Computed values

Ca2FN (P-3m1, trigonal) by GGA-PBEsol => cell volume 61.51 Å³, number of formula units Z 1
TlInCl4 (I41/amd) by r²SCAN+rVV10 => cell volume (24 atoms) 836.4 Å³
HfN2Sc (R-3m, rhombohedral) by GAM => cell volume (hexagonal axes) 140.2 Å³, number of formula units Z 3
δ-NTi by GGA-PBE => cell volume (8 atoms) 76.83 Å³